Computed values

ZrSSe on MoTe2 was studied in r2SCAN+rVV10 (remark: unreliable, as it has next to no gap), where its interface binding energy equals 15.88 meV Å⁻², its d_interlayer equals 3.621 Å and its interface dipole equals 0.208 eV.

YOBr on SnS2 was studied in r2SCAN+rVV10, where its interface binding energy equals 11.0 meV Å⁻², its d_interlayer equals 3.50 Å and its interface dipole equals -0.0488 eV.

1L-PtSeS/1L-Mo₀.₂₅W₀.₇₅Te₂ was studied in r2SCAN+rVV10, where its interface binding energy equals 16.13 meV Å⁻², its d_interlayer equals 3.58 Å and its interface dipole equals 0.227 eV.

In2Se3-oct on phosphorene was studied in r2SCAN+rVV10 (remark: unreliable, as it has next to no gap), where its interface binding energy equals 15.91 meV Å⁻², its d_interlayer equals 3.415 Å and its interface dipole equals 0.323 eV.